A neutral Co monovacancy (VCo) (site 2 of 4) in Hf3Co8Cu (space group R3m) (36-atom cell, from the pure elements) was studied in PBEsol, where its ΔEf equals 2.03 eV. ScAlO3 (space group P2_1/m) was studied in r2SCAN, where its ΔEf equals -3.55 eV per atom. ZrNbN2 (space group Pmma) was studied in LDA, where its average DOS within approximately ±0.2 eV of the Fermi level equals 0.448 states/eV per atom. G-La2Si2O7 (space group P21/c) was studied in r²SCAN with the gap of HSE06, with independent particles, where its thin-film extinction coefficient (k) at λ = 365 nm equals 0.00 and its Re(ñ) of the film at 365 nm equals 1.80. Ba2ZnSn (space group Fm-3m) was studied in r2SCAN, where its ħω_p equals 0.42 eV and its Fermi velocity vF (rms) equals 3.47 ×10⁵ m/s. Within r2SCAN, Ti2Pd2AlSb (space group I-42d) is found to have an energy separation ΔE to the next valence band of 0.00 eV. V3Cr5 (space group Cmmm) was studied in PBEsol, where its ΔEf equals -0.08 eV per atom. La3RhPd2In2Sn (space group Amm2) was studied in r2SCAN, where its theoretical Eg (with SOC) equals 0.00 eV. Within r2SCAN, RhPt6Ge (space group Fmmm) is found to have a Ge 4p orbital occupancy per atom of 2.7 and a germanium 4p band centre (filled states only, Fermi level at zero) of -5.14 eV. Ti6FeP2 (space group P-62m) was studied in r2SCAN (remark: With all its spins parallel, the crystal lies 2.4 meV per spin above this order in r2SCAN, which is far more than in the model. So its spins don't follow the model, and none of these values can be relied on), where its Curie-Weiss temperature θCW equals 161 K. Within r²SCAN + SOC, holes in the valence band of La2AuP2O (space group C2/m) (remark: The undoped crystal's own electrons and holes change the coefficient by 10 μV/K or more up to 10¹⁹ per cm³ at 300 K, up to 10²⁰ at 600 K and up to 10²⁰ at 900 K, and the second set's often at heavier doping and lower temperature too. Those values, of which some even have their sign reversed, hang on the gap, and on giving electrons and holes the same relaxation time. r2SCAN usually makes a gap too narrow. HSE06 gives these bands a gap of 0.18 eV) is found to have a maximum PF/τ at 300 K with a Seebeck coefficient of at least 100 μV/K in magnitude of 5.8 ×10¹⁰ W/(m K² s). Li2CaI4 (space group P4122) was studied in r²SCAN+rVV10, where its ΔEf equals -1.56 eV per atom. Yb5Ru19P12 (space group P-62m) was studied in r2SCAN, where its density of electronic states at εF equals 0.96 per eV per atom. YRhIrGe2 (space group I-4m2) was studied in r2SCAN, where its ħω_p equals 4.25 eV, its Fermi velocity vF (rms) equals 5.47 ×10⁵ m/s, its λ × ρ0 equals 17.2 ×10⁻¹⁶ Ω m², its minimum plasma frequency equals 3.52 eV, its maximum plasma frequency equals 5.42 eV and its best-axis ρλ equals 11.5 ×10⁻¹⁶ Ω m². Fr2CaBr4 (space group I4/mmm) was studied in r²SCAN+rVV10, where its formation energy relative to the convex hull equals 9 meV atom⁻¹, its ρ_calc equals 4.63 g/cc and its formation enthalpy with spin-orbit coupling equals -2.156 eV per atom. Sc4MgAl3 (space group P4/mmm) was studied in r2SCAN (remark: metallic, and in good metals electrons carry most of the heat), where its bulk-to-shear modulus ratio equals 1.58, its longitudinal speed of sound equals 6.80 km/s, its S-wave velocity VS equals 3.99 km/s, its vm equals 4.42 km/s, its Debye characteristic temperature equals 485 K and its minimum lattice thermal conductivity equals 1.1 W/(m K).